Calculated properties

When Mg2MnRuAs2 (magnesium manganese ruthenium arsenide) in Ibam is calculated with DFT-r2SCAN, the principal EFG component V_zz at the As site is -9.32 ×10²¹ V/m², the EFG asymmetry parameter η at the As site is 0.62, the abs(C_Q) for As is 70.1 MHz and the highest As NQR frequency is 37.2 MHz.

When NbWMn4 intermetallic in F-43m is calculated with DFT-r2SCAN, the principal EFG component V_zz at the Nb site is -1.15 ×10²¹ V/m², the EFG asymmetry parameter η at the Nb site is 0.29, the abs(C_Q) for Nb is 8.90 MHz, the highest Nb NQR frequency is 1.47 MHz, the principal EFG component V_zz at the W site is 5.04 ×10²¹ V/m² and the EFG asymmetry parameter η at the W site is 0.33.